Computed values

Compound; Symmetry; Case; Theory; Calculated band gap [eV]
SnGeTe3; P-31m, #162; -; hybrid DFT (HSE06); 0.00
cesium titanium iodide (CsTiI3); P6_3/mmc, #194; biaxially strained by -1% in the (10-10) plane; DFT-PBEsol; 0.00